Computed values

r²SCAN gives Mg4CaSi3 (space group P4/mmm, #123) a 3p-projected electron count per Si site in the occupied bands of 4.3 and a centre of gravity of the occupied Si 3p states with respect to the Fermi energy of -2.76 eV.
r²SCAN gives SnNi3Ca2Ge (space group Pmma, #51) a 4s-projected electron count per Ge site in the occupied bands of 1.6, a centre of gravity of the occupied Ge 4s states with respect to the Fermi energy of -8.76 eV, a 4p-projected electron count per Ge site in the occupied bands of 3.7 and a centre of gravity of the occupied Ge 4p states with respect to the Fermi energy of -2.60 eV.
r²SCAN gives ordered LiMg0.5Hg2Cd0.5 (space group R-3m, #166) a 5d-projected electron count per Hg site in the occupied bands of 10, a centre of gravity of the occupied Hg 5d states with respect to the Fermi energy of -7.76 eV, a 4d-projected electron count per Cd site in the occupied bands of 10 and a centre of gravity of the occupied Cd 4d states with respect to the Fermi energy of -9.50 eV.
r²SCAN+U predicts that NiP3O9 (space group P-1) has a 3d-projected electron count per Ni site in the occupied bands of 8.1, a VBM-referenced center of mass of the occupied Ni 3d partial DOS of -2.06 eV, a 3p-projected electron count per P site in the occupied bands of 1.1, a VBM-referenced center of mass of the occupied P 3p partial DOS of -5.94 eV, a 2p-projected electron count per O site in the occupied bands of 5.0 and a VBM-referenced center of mass of the occupied O 2p partial DOS of -3.22 eV.
r²SCAN predicts that IrRb2CsF6 (space group Pmmn, #59) has a 5p-projected electron count per Cs site in the occupied bands of 5.9, a VBM-referenced center of mass of the occupied Cs 5p partial DOS of -8.21 eV, a 4p-projected electron count per Rb site in the occupied bands of 6.0, a VBM-referenced center of mass of the occupied Rb 4p partial DOS of -10.67 eV, a 5d-projected electron count per Ir site in the occupied bands of 7.0 and a VBM-referenced center of mass of the occupied Ir 5d partial DOS of -1.78 eV.
r²SCAN predicts that InPdLa4 (space group F-43m, #216) has a 5s-projected electron count per In site in the occupied bands of 1.1, a centre of gravity of the occupied In 5s states with respect to the Fermi energy of -5.39 eV, a 5p-projected electron count per In site in the occupied bands of 2.1 and a centre of gravity of the occupied In 5p states with respect to the Fermi energy of -1.75 eV.
r²SCAN+U predicts that Pu2ClF6 (space group Immm, #71) has a 6d-projected electron count per Pu site in the occupied bands of 1.0, a centre of gravity of the occupied Pu 6d states with respect to the Fermi energy of -5.61 eV, a 5f-projected electron count per Pu site in the occupied bands of 4.8, a centre of gravity of the occupied Pu 5f states with respect to the Fermi energy of -2.17 eV, a 3p-projected electron count per Cl site in the occupied bands of 5.3 and a centre of gravity of the occupied Cl 3p states with respect to the Fermi energy of -2.56 eV.
r²SCAN predicts that MnMg2GdH8 (space group P-3m1, #164) has a 1s-projected electron count per H site in the occupied bands of 1.3 and a VBM-referenced center of mass of the occupied H 1s partial DOS of -4.49 eV.